Computed values

When BeCo2Si in P4/mmm, #123 is calculated with HSE12s, the elastic Debye temperature is 759.5 K. When Ge in P43212 is calculated with r²SCAN, the elastic Debye temperature is 367.3 K. Experiment gives Ge (Fd-3m) a Debye temperature of 360 K (approximate value). We ran SevenNet-l3i5 (machine-learned potential) on BaSrICl3 in R3m and found that its elastic Debye temperature is 137.2 K. When VFeGa in I4mm is calculated with HSEsol, the elastic Debye temperature is 487.0 K. When CaSbO3 in C2/m (on the lattice of SrSbO3) is calculated with r²SCAN, the elastic Debye temperature is 402.8 K. We ran HISS on CsKPtTe2 in Imm2, #44 and found that its elastic Debye temperature is 119.9 K. We ran PET-OMat-S (machine-learned potential) on MgCdPbHgSe4 in I-4, #82 and found that its elastic Debye temperature is 128.9 K. When InBN2 in P-4m2, #115 is calculated with PBEsol, the elastic Debye temperature is 648.8 K. When Ni2Cu3Al2 in C2/m is calculated with MACE-MPA-0 (machine-learned potential), the elastic Debye temperature is 396.2 K. When ScNaTe2 in P-3m1, #164 is calculated with vdW-DF2, the elastic Debye temperature is 216.7 K. When Rb2CdGeS4 in I-4, #82 is calculated with HSE06, the elastic Debye temperature is 174.1 K.